{"compound": "SnP3", "space_group": "R-3m, #166", "method": "r²SCAN", "total spin moment per formula unit [μB]": 0.00}
{"compound": "C16H28N10NiO10", "space_group": "P-1, #2", "method": "r²SCAN+rVV10", "total magnetic moment [μB per formula unit]": 2.00}
{"compound": "Zr3O3N2", "space_group": "Cm, #8", "method": "r²SCAN", "net magnetic moment [μB/formula unit]": 0.00}
{"compound": "strontium hexaaluminate (SrAl12O19)", "method": "r²SCAN", "net moment [μB/formula unit]": 0.00}
{"compound": "zincblende GeSi", "method": "r²SCAN", "total magnetic moment [μB per formula unit]": 0.00}
{"compound": "Li2B3O4N", "space_group": "Pm, #6", "method": "r²SCAN", "magnetic moment per formula unit [μB]": 0.00}
{"compound": "ThBN", "space_group": "Cmcm, #63", "method": "r²SCAN", "magnetic moment per formula unit [μB]": 0.00}
{"compound": "Sr8Pa3IrF44", "space_group": "P1", "method": "r²SCAN", "remark": "the magnetic order is undecided", "total magnetic moment [μB per formula unit]": 2.00}
{"compound": "K2NiF4-type K2MnF4", "method": "r²SCAN0", "remark": "other calculations of this phase find no net moment", "total magnetic moment [μB per formula unit]": 5.00}
{"compound": "KFeAs", "space_group": "P4/nmm, #129", "method": "DFT-LDA", "magnetic moment [μB/formula unit]": 0.00}
{"compound": "KVH2Cl2", "space_group": "P4/mmm, #123", "method": "r²SCAN", "remark": "another spin order may be lower", "magnetic moment [μB per formula unit]": 2.00}
{"compound": "K2InGaTe4", "space_group": "I-4, #82", "method": "r²SCAN", "total magnetic moment per formula unit [μB]": 0.00}